When K5BrCl4 (space group R-3m) is calculated with r2SCAN+rVV10, the mh (∥ ab) is 2.9 mₑ.

We ran r2SCAN on PtGa (space group P63/mmc) (on the lattice of PtSn) and found that its average DOS within approximately ±0.2 eV of the Fermi level is 0.320 states/eV per atom, its ⟨vF⟩ is 8.236 10⁵ m/s, its direction-averaged Drude plasma frequency is 6.054 eV, its intraband plasma energy for polarisation parallel to the basal plane is 6.580 eV, its Drude plasma frequency for light polarized along c is 4.834 eV and its direction-averaged resistivity scaling figure of merit (ρ0λ) is 13.40 10⁻¹⁶ Ω m².

We ran r2SCAN on NbMn₄Al (space group F4̄3m) and found that its unscreened Drude plasma energy is 2.53 eV, its lowest bulk plasmon energy is 19.21 eV, its plasmonic figure of merit −ε′/ε″ at 633 nm is 0.12, its total solar absorptance of an opaque surface is 37 %, its fraction of daylight transmitted by a 10-nm-thick film is 15 % and its average interband contribution to Im(ε) in the 800–2500 nm range is 51.

When a Ni-for-Au substitution (NiAu) in AuGa (space group Pnma) (1 of 16 replaced) is calculated with r2SCAN, the average DOS within approximately ±0.4 eV of the Fermi level is 0.252 states/eV per atom.